Simulation summary

According to r²SCAN, ScRh2Ga (P4/mmm, #123) has a formation energy relative to the convex hull of 24 meV per atom, a crystal binding energy relative to isolated atoms of 5.45 eV atom⁻¹, a Fermi-level density of states of 0.14 per eV per atom, an unrenormalized Sommerfeld coefficient γ0 of 1.32 mJ/(mol K²) and a mass density of 9.00 g/cm3.
At the r²SCAN level, Sc4CoAu3 (P4/mmm) shows a formation energy relative to the convex hull of 10 meV per atom, a crystal binding energy relative to isolated atoms of 4.61 eV atom⁻¹, a Fermi-level density of states of 0.53 per eV per atom, an unrenormalized Sommerfeld coefficient γ0 of 9.92 mJ/(mol K²), a mass density of 9.31 g/cm3 and an energy of formation including the spin-orbit interaction of -0.749 eV atom⁻¹.
According to r²SCAN, La8RhAu5 (I-4, #82) has a formation energy relative to the convex hull of 56 meV per atom, a crystal binding energy relative to isolated atoms of 4.59 eV atom⁻¹, a Fermi-level density of states of 1.23 per eV per atom, an unrenormalized Sommerfeld coefficient γ0 of 40.6 mJ/(mol K²), a mass density of 9.01 g/cm3 and an energy of formation including the spin-orbit interaction of -0.761 eV atom⁻¹.
At the r2SCAN+rVV10 level, GaSnBi2 (P4/mmm, #123) shows a formation energy relative to the convex hull of 218 meV per atom, a crystal binding energy relative to isolated atoms of 2.68 eV atom⁻¹, a Fermi-level density of states of 0.52 per eV per atom, an unrenormalized Sommerfeld coefficient γ0 of 4.92 mJ/(mol K²), a mass density of 9.13 g/cm3 and an energy of formation including the spin-orbit interaction of 0.227 eV atom⁻¹.